At the HSE06 level, orthorhombic Pb3SrS4 (space group Cmmm, No. 65) shows a computed lowest direct bandgap of 1.19 eV, a computed E_g (with SOC) of 0.51 eV and a computed E_g^dir (with SOC) of 0.51 eV.
At the r2SCAN+rVV10 level, rhombohedral SrTlSeBr (space group R3m, No. 160) shows an effective mass of holes in the a–b plane of 1.4 m_0 and a c-axis hole effective mass of 0.49 m_0.
According to r2SCAN+rVV10 with HSE06 band edges, antimony-site tellurium in monoclinic CsSbPo2 (space group P21/c, No. 14) (in the growth that favours it most) has a formation energy in the +1 charge state with the Fermi level at the valence band maximum of 0.38 eV.
At the r2SCAN+rVV10 level, FeCH3PO3·H2O (space group P21) shows a formation enthalpy of -1.17 eV per atom.
According to r2SCAN shifted to the HSE06 gap, monoclinic Dy2PrK3O6 (space group C2/m, No. 12) has a n(589 nm, E ⊥ ab) of 1.79, a n_a(589 nm) of 1.88 and an index of refraction along b at a wavelength of 589 nm of 1.88.
According to r2SCAN, stannite CdCu2SiTe4 (+3% biaxial strain in the (110) plane, other dimensions held) has a softest optical mode frequency at q = 0 (negative if unstable) of 47.54 cm^-1.
According to r2SCAN, GaCr3S5 (space group P1) has an energy separation between the spin-up and spin-down valence band maxima of 0.15 eV and an opposite-spin conduction band edge above the CBM of 0.19 eV.
According to r2SCAN+rVV10, Ta2NiO4Se2 (space group Pm) has a volume per atom of 14.9 A^3/atom.